Calculated properties

formula	symmetry	theory	remark	result
monoclinic CoIr	C2/m	r²SCAN	-	cell volume V (8 atoms) 102.4 Å³
trigonal CdHfN$_2$	P3m1	SCAN+rVV10	-	cell volume V 53.69 Å³; number of formula units Z 1
hexagonal HfNb$_4$S$_8$	P6$_3$/mmc	r²SCAN	-	cell volume V (26 atoms) 495.6 Å³
monoclinic CaSc$_2$Te$_2$Se$_2$	P2/m	GGA-PBEsol	-	cell volume V (7 atoms) 192.4 Å³; volume per atom 27.49 Å³
triclinic Cu$_2$ZnSiTeS$_3$	P1	r2SCAN+rVV10	-	cell volume V 157.0 Å³; number of formula units Z 1
Li2MnFe2O5	P1	r²SCAN	-	cell volume V (Z = 1) 111.8 Å³; volume per atom 11.18 Å³
cubic DyAs (dysprosium monoarsenide)	Fm$\bar{3}$m	revTPSS	-	cell volume V 191.5 Å³; number of formula units Z 4
cubic antiperovskite lithium oxide chloride	-	GGA-PBEsol	-	cell volume V 56.69 Å³; number of formula units Z 1; volume per atom 11.34 Å³
Mg4Sb2O9	P-3c1	HSE	-	cell volume V 322.2 Å³; number of atoms in the cell 30
cubic NaMoGa$_2$F$_6$	Fm$\bar{3}$m	r2SCAN+rVV10	-	cell volume V (40 atoms) 594.8 Å³
rhombohedral CdZnSe$_2$	R3m	SevenNet-l3i5+D3(BJ) (machine-learned potential)	-	cell volume V (hexagonal axes) 307.5 Å³; number of atoms in the cell 12; volume per atom 25.63 Å³
tetragonal Ag$_2$HgGeTe$_4$	I$\bar{4}$2m	r2SCAN+rVV10	-	cell volume V 506.2 Å³; number of atoms in the cell 16
trigonal Bi$_5$SbSe$_4$Te$_5$	P3m1	GFN1-xTB (tight binding)	-	cell volume V (Z = 1) 422.3 Å³; volume per atom 28.16 Å³
tetragonal NaLiO$_6$	I$\bar{4}$2d	r²SCAN	-	cell volume V 386.6 Å³; number of formula units Z 4; volume per atom 12.08 Å³
tetragonal ScZrRuCo	P4mm	BEEF-vdW	-	cell volume V 66.02 Å³; number of atoms in the cell 4
SmCrO4	I41/amd	MACE-MPA-0 (machine-learned potential)	-	cell volume V 345.3 Å³; number of formula units Z 4; volume per atom 14.39 Å³
InSnSe	R-3m	SevenNet-l3i5+D3(BJ) (machine-learned potential)	-	cell volume V (hexagonal axes) 564.2 Å³; number of formula units Z 6; volume per atom 31.35 Å³
cubic InBi (indium monobismuthide)	Fm$\bar{3}$m	SCAN	-	cell volume V 243.5 Å³; number of formula units Z 4
AuBr	P42/ncm	MACE-MPA-0+D3(BJ) (machine-learned potential)	-	cell volume V (Z = 4) 219.6 Å³
SiGe5C2	P3m1	rev-vdW-DF2	-	cell volume V 268.2 Å³; number of atoms in the cell 16
trigonal Sr$_3$Al$_3$SiGeNbO$_{14}$	P3	MS-B86bl	doubtful: the cell isn't fully relaxed	cell volume V 308.3 Å³; number of formula units Z 1; volume per atom 13.41 Å³
tetragonal Cs$_2$LiFeO$_4$	I$\bar{4}$	r2SCAN+U	-	cell volume V (Z = 2) 286.6 Å³
hexagonal Sc$_3$CoIn	P6$_3$/mmc	MACE-MPA-0 (machine-learned potential)	-	cell volume V (10 atoms) 208.6 Å³
rhombohedral ZrGe$_5$N$_8$	R$\bar{3}$m	r²SCAN	-	cell volume V (hexagonal axes, Z = 3) 446.9 Å³
hexagonal GeTe$_2$ (germanium ditelluride)	P6$_3$mc	DFT-LDA	-	cell volume V (6 atoms) 155.6 Å³
rhombohedral BAl$_4$PSb$_4$	R3m	MS-PBEl	-	cell volume V (hexagonal axes, 30 atoms) 772.1 Å³
tetragonal Ti$_2$NbNi	P4/mmm	GGA-PBEsol	-	cell volume V (Z = 1) 59.63 Å³; volume per atom 14.91 Å³
monoclinic Ga$_5$TiO$_9$F	C2/m	rev-vdW-DF2	-	cell volume V 702.7 Å³; number of formula units Z 4
sulvanite-type copper tantalum selenide	-	r²SCAN	-	cell volume V (8 atoms) 182.1 Å³
Cu2TlS2	I4/mmm	PET-OMat-S (machine-learned potential)	-	cell volume V (10 atoms) 197.5 Å³
MgAg2SnSSe3	Cm	ωB97X	-	cell volume V (16 atoms) 432.5 Å³; volume per atom 27.03 Å³
triclinic Tb$_2$CuGe$_4$O$_{12}$	P$\bar{1}$	HSE	-	cell volume V 254.6 Å³; number of formula units Z 1